Computed values

Within r2SCAN+rVV10, barite-type BaSeO4 (remark: with a line 74% as strong at 331 cm⁻¹) is found to have a frequency of the most intense Raman mode in the 120–400 cm⁻¹ range of 345 cm-1.